Computed values

Task: estimate the r2SCAN+rVV10 result for a (100)-oriented orthorhombic LaAuSe2 surface in Pbcm, #57 (top layer half a plane of Au, then Se, from the bulk band edges).
Answer: E_vac − E_VBM 5.45 eV

Task: estimate the r2SCAN result for monoclinic LaAs2P3 in P2_1/m, #11.
Answer: heat of formation -0.65 eV per atom

Task: estimate the r2SCAN result for cubic Pb2EuAl3O8 in Pn-3m, #224.
Answer: density-of-states mass of conduction electrons 11 m_e, effective density of states at the conduction band edge at 300 K 8.8e+20 cm⁻³, splitting between the lowest CB and the next like-spin CB 0.00 eV, opposite-spin CB edge relative to the overall CB minimum 2.53 eV, mh* 24 m_e and hole density-of-states effective mass 11 m_e

Q: What does mBEEF give for tetragonal La3SnN2 in I4/mmm, #139?
A: The near-Fermi-level density of states (DOS, window half-width ≈ 0.2 eV) is 0.537 states/eV per atom.

Task: estimate the HSE06+D3 result for huanzalaite (MgWO4).
Answer: elastic modulus C33 312 GPa, elastic modulus C44 83.6 GPa and elastic modulus C66 50.5 GPa

Q: What does r2SCAN give for orthorhombic ZrPd2Ag in Pmmn, #59?
A: The resistivity × MFP, worst axis is 23.2 ×10⁻¹⁶ Ω m².

Task: estimate the r2SCAN+U result for monoclinic Mg(VO)2(PO4)2 in P2_1/c, #14.
Answer: net magnetic moment μ 0.00 Bohr magnetons per atom

Q: What does MGGAC give for a (0001)-oriented hexagonal Au2Ga2Sb surface in P6_3/mmc, #194 (d_slab = 12.8 Å)?
A: The work function is 4.42 eV.